formula & space group & theory & elastic modulus c$_{44}$ [GPa] & elastic modulus c$_{55}$ [GPa] & elastic modulus c$_{66}$ [GPa] \\
\hline
Sn$_2$Pt$_2$VSc & Pmn2$_1$ & DFT (r2SCAN) & 61.4 & 58.9 & 44.8 \\